DFT results

K2CuVS4 (space group Fddd), electrons by r2SCAN with spin–orbit coupling (remark: The undoped crystal's own electrons and holes change the coefficient by 10 μV/K or more up to 10¹⁸ per cm³ at 900 K, and the second set's often at heavier doping and lower temperature too. Those values hang on the gap, and on giving electrons and holes the same relaxation time. r2SCAN usually makes a gap too narrow. HSE06 gives these bands a gap of 2.29 eV) → peak thermoelectric power factor per relaxation time at 300 K 9.6 ×10¹⁰ W/(m K² s), peak thermoelectric power factor per relaxation time at 600 K 16 ×10¹⁰ W/(m K² s), peak thermoelectric power factor per relaxation time at 900 K 18 ×10¹⁰ W/(m K² s)
BaZn2Sb2 (space group Pnma), electrons by r2SCAN with spin–orbit coupling (remark: The undoped crystal's own electrons and holes change the coefficient by 10 μV/K or more up to 10¹⁹ per cm³ at 300 K, up to 10²⁰ at 600 K and up to 10²⁰ at 900 K, and the second set's often at heavier doping and lower temperature too. Those values hang on the overlap, and on giving electrons and holes the same relaxation time. r2SCAN can close a real gap. HSE06 gives these bands a gap of 0.05 eV) → peak thermoelectric power factor per relaxation time at 300 K 4.5 ×10¹⁰ W/(m K² s), peak thermoelectric power factor per relaxation time at 600 K 14 ×10¹⁰ W/(m K² s), peak thermoelectric power factor per relaxation time at 900 K 25 ×10¹⁰ W/(m K² s)
ordered CdTe$_{0.5}$Se$_{0.5}$ (space group R3m), n-type carriers by r2SCAN with spin–orbit coupling (remark: The undoped crystal's own electrons and holes change the coefficient by 10 μV/K or more up to 10¹⁸ per cm³ at 900 K, and the second set's often at heavier doping and lower temperature too. Those values hang on the gap, and on giving electrons and holes the same relaxation time. r2SCAN usually makes a gap too narrow. HSE06 gives these bands a gap of 0.77 eV) → peak thermoelectric power factor per relaxation time at 300 K 1.1 ×10¹⁰ W/(m K² s), peak thermoelectric power factor per relaxation time at 600 K 3.1 ×10¹⁰ W/(m K² s), peak thermoelectric power factor per relaxation time at 900 K 5.9 ×10¹⁰ W/(m K² s)
MgAl$_{2}$Te$_{4}$ (space group I$\bar{4}$), n-type carriers by HSE06 with spin–orbit coupling → (PF/τ)_max (300 K, abs(S) ≥ 100 μV/K) 12 ×10¹⁰ W/(m K² s)
Na$_{3}$P$_{3}$O$_{6}$N$_{3}$H$_{3}$·H$_{2}$O (space group C2), n-type carriers by HSE06 with spin–orbit coupling → peak thermoelectric power factor per relaxation time at 300 K 3.0 ×10¹⁰ W/(m K² s), peak thermoelectric power factor per relaxation time at 600 K 8.4 ×10¹⁰ W/(m K² s), peak thermoelectric power factor per relaxation time at 900 K 15 ×10¹⁰ W/(m K² s)
CaAl$_{2}$Te$_{4}$ (space group P4/nbm), n-type carriers by r2SCAN with spin–orbit coupling → peak thermoelectric power factor per relaxation time at 300 K 4.1 ×10¹⁰ W/(m K² s), peak thermoelectric power factor per relaxation time at 600 K 13 ×10¹⁰ W/(m K² s), peak thermoelectric power factor per relaxation time at 900 K 24 ×10¹⁰ W/(m K² s)
Sr2MgBiSb (space group Cmc21), holes by HSE06 with spin–orbit coupling → peak thermoelectric power factor per relaxation time at 300 K 6.1 ×10¹⁰ W/(m K² s), peak thermoelectric power factor per relaxation time at 600 K 15 ×10¹⁰ W/(m K² s), peak thermoelectric power factor per relaxation time at 900 K 22 ×10¹⁰ W/(m K² s)
Cu$_{2}$SiO$_{3}$ (space group Imm2), p-type carriers by r2SCAN with spin–orbit coupling (remark: The undoped crystal's own electrons and holes change the coefficient by 10 μV/K or more up to 10¹⁸ per cm³ at 600 K and up to 10¹⁹ at 900 K, and the second set's often at heavier doping and lower temperature too. Those values, of which some even have their sign reversed, hang on the gap, and on giving electrons and holes the same relaxation time. r2SCAN usually makes a gap too narrow. HSE06 gives these bands a gap of 2.34 eV; The holes are so heavy that they may hop rather than move in bands, which the calculation assumes) → peak thermoelectric power factor per relaxation time at 300 K 16 ×10¹⁰ W/(m K² s), peak thermoelectric power factor per relaxation time at 600 K 22 ×10¹⁰ W/(m K² s), peak thermoelectric power factor per relaxation time at 900 K 20 ×10¹⁰ W/(m K² s)
AgTaO(SeO$_{3}$)$_{2}$ (space group Cmcm), n-type carriers by r2SCAN with spin–orbit coupling → peak thermoelectric power factor per relaxation time at 300 K 13 ×10¹⁰ W/(m K² s), peak thermoelectric power factor per relaxation time at 600 K 22 ×10¹⁰ W/(m K² s), peak thermoelectric power factor per relaxation time at 900 K 32 ×10¹⁰ W/(m K² s)
gudmundite (FeSbS), p-type carriers by r2SCAN with spin–orbit coupling (remark: The undoped crystal's own electrons and holes change the coefficient by 10 μV/K or more up to 10¹⁸ per cm³ at 600 K and up to 10²⁰ at 900 K, and the second set's often at heavier doping and lower temperature too. Those values, of which some even have their sign reversed, hang on the gap, and on giving electrons and holes the same relaxation time. r2SCAN usually makes a gap too narrow) → peak thermoelectric power factor per relaxation time at 300 K 22 ×10¹⁰ W/(m K² s), peak thermoelectric power factor per relaxation time at 600 K 30 ×10¹⁰ W/(m K² s), peak thermoelectric power factor per relaxation time at 900 K 30 ×10¹⁰ W/(m K² s)
ferroelectric LiNbO$_{3}$, n-type carriers by r2SCAN with spin–orbit coupling → peak thermoelectric power factor per relaxation time at 300 K 43 ×10¹⁰ W/(m K² s), peak thermoelectric power factor per relaxation time at 600 K 69 ×10¹⁰ W/(m K² s), peak thermoelectric power factor per relaxation time at 900 K 75 ×10¹⁰ W/(m K² s)
Ba$_{2}$Mg(BO$_{3}$)$_{2}$ (space group R$\bar{3}$m), p-type carriers by HSE06 with spin–orbit coupling → peak thermoelectric power factor per relaxation time at 300 K 6.4 ×10¹⁰ W/(m K² s), peak thermoelectric power factor per relaxation time at 600 K 15 ×10¹⁰ W/(m K² s), peak thermoelectric power factor per relaxation time at 900 K 26 ×10¹⁰ W/(m K² s)
MgInAlS4 (space group I-4), electrons by HSE06 with spin–orbit coupling → peak thermoelectric power factor per relaxation time at 300 K 2.2 ×10¹⁰ W/(m K² s), peak thermoelectric power factor per relaxation time at 600 K 6.0 ×10¹⁰ W/(m K² s), peak thermoelectric power factor per relaxation time at 900 K 11 ×10¹⁰ W/(m K² s)
perovskite SrHfS$_{3}$, n-type carriers by r2SCAN with spin–orbit coupling → peak thermoelectric power factor per relaxation time at 300 K 20 ×10¹⁰ W/(m K² s), peak thermoelectric power factor per relaxation time at 600 K 46 ×10¹⁰ W/(m K² s), peak thermoelectric power factor per relaxation time at 900 K 71 ×10¹⁰ W/(m K² s)
CsPO$_{3}$ (space group Pnma), p-type carriers by HSE06 with spin–orbit coupling (remark: The holes are so heavy that they may hop rather than move in bands, which the calculation assumes) → peak thermoelectric power factor per relaxation time at 300 K 8.4 ×10¹⁰ W/(m K² s), peak thermoelectric power factor per relaxation time at 600 K 10 ×10¹⁰ W/(m K² s), peak thermoelectric power factor per relaxation time at 900 K 9.4 ×10¹⁰ W/(m K² s)
ordered Cd$_{0.5}$Zn$_{0.5}$Se (space group P$\bar{4}$m2), p-type carriers by HSE06 with spin–orbit coupling → peak thermoelectric power factor per relaxation time at 300 K 6.6 ×10¹⁰ W/(m K² s), peak thermoelectric power factor per relaxation time at 600 K 22 ×10¹⁰ W/(m K² s), peak thermoelectric power factor per relaxation time at 900 K 47 ×10¹⁰ W/(m K² s)